First-principles data

HSE06+SOC gives free carriers (electrons) in ZrP₂O₆F₂ [P3̄m1, no. 164] a thermoelectric power (TEP) at 900 K with doping of 1e+18 per cubic centimetre of -701 μV/K, a thermoelectric power (TEP) at 900 K with doping of 1e+19 per cubic centimetre of -503 μV/K, a thermoelectric power (TEP) at 900 K with doping of 1e+20 per cubic centimetre of -306 μV/K and a thermoelectric power (TEP) at 900 K with doping of 1e+21 per cubic centimetre of -131 μV/K.
r2SCAN+SOC gives hole carriers in Sn₂Sb₂Te₅ [P3̄m1, no. 164] (remark: The undoped crystal's own electrons and holes change the coefficient by 10 μV/K or more up to 10¹⁹ per cm³ at 300 K, up to 10²⁰ at 600 K and up to 10²⁰ at 900 K, and the second set's often at heavier doping and lower temperature too. Those values hang on the overlap, and on giving electrons and holes the same relaxation time. r2SCAN can close a real gap) a thermoelectric power (TEP) at 900 K with doping of 1e+18 per cubic centimetre of 56 μV/K, a thermoelectric power (TEP) at 900 K with doping of 1e+19 per cubic centimetre of 59 μV/K, a thermoelectric power (TEP) at 900 K with doping of 1e+20 per cubic centimetre of 79 μV/K and a thermoelectric power (TEP) at 900 K with doping of 1e+21 per cubic centimetre of 47 μV/K.
HSE06+SOC gives hole carriers in Mg₃CdO₄ [Pmn2₁, no. 31] a thermoelectric power (TEP) at 900 K with doping of 1e+18 per cubic centimetre of 842 μV/K, a thermoelectric power (TEP) at 900 K with doping of 1e+19 per cubic centimetre of 644 μV/K, a thermoelectric power (TEP) at 900 K with doping of 1e+20 per cubic centimetre of 445 μV/K and a thermoelectric power (TEP) at 900 K with doping of 1e+21 per cubic centimetre of 248 μV/K.
r2SCAN+SOC gives free carriers (electrons) in ScVO₄ [P2/c, no. 13] a thermoelectric power (TEP) at 900 K with doping of 1e+18 per cubic centimetre of -845 μV/K, a thermoelectric power (TEP) at 900 K with doping of 1e+19 per cubic centimetre of -646 μV/K, a thermoelectric power (TEP) at 900 K with doping of 1e+20 per cubic centimetre of -448 μV/K and a thermoelectric power (TEP) at 900 K with doping of 1e+21 per cubic centimetre of -250 μV/K.